Calculated properties

Ir2Y2Ge [C2/c] by a calculation of the electrons' pair interaction (RPA screening on LDA's bands) -> Fermi-surface-averaged screened Coulomb interaction μ 0.30